an independent-particle absorption spectrum (r2SCAN, shifted to HSE06's gap) predicts that BaZn2O3 [Immm, no. 71] (gap: HSE06, wavelength: 589, thickness: 500) has a calculated absorption onset relative to the band gap of 0.60 eV, a real refractive index (589 nm) of 2.05 and an optical birefringence at 589 nm of 0.009.
an independent-particle absorption spectrum (r2SCAN, shifted to HSE06's gap) gives LiSbS2 [R-3, no. 148] a calculated absorption onset relative to the band gap of 0.55 eV, an optical birefringence at 589 nm of 0.130 and a real refractive index (589 nm) of 3.45.
an independent-particle absorption spectrum (r2SCAN, shifted to G0W0's gap) predicts that Ca3MoO6 [P2_1/c, no. 14] has a calculated absorption onset relative to the band gap of 0.27 eV, an optical birefringence at 589 nm of 0.039 and a real refractive index (589 nm) of 2.14.